Computed values

Task: estimate the r2SCAN + spin-orbit coupling result for electrons in AgAlO2 (Pna21).
Answer: maximum power factor per unit relaxation time (PF/τ) at 300 K 2.6 ×10¹⁰ W/(m K² s), maximum power factor per unit relaxation time (PF/τ) at 600 K 7.2 ×10¹⁰ W/(m K² s) and maximum power factor per unit relaxation time (PF/τ) at 900 K 13 ×10¹⁰ W/(m K² s)

Task: estimate the PBEsol result for Ga$_{5}$N$_{2}$PSbAs (No. 8).
Answer: lowest zone-centre optic mode frequency (negative when imaginary) 53.00 cm-1

Q: What does HSE06 + spin-orbit coupling give for Sr$_{2}$Zn$_{2}$Sb$_{2}$O (No. 194)?
A: The a-axis electrical conductivity per relaxation time σ/τ of the undoped material at 600 K is 0.00090 ×10¹⁸ per Ω m s and the a-axis electrical conductivity per relaxation time σ/τ of the undoped material at 900 K is 0.033 ×10¹⁸ per Ω m s.

Task: estimate the TM result for a F atom occupying an O lattice site (next to 3 Bi) in MgBi$_{4}$O$_{8}$ (No. 2) (substituted fraction x = 1/16).
Answer: cell spin magnetic moment 1.001 Bohr magnetons and largest local magnetic moment (spin contribution) 0.157 Bohr magnetons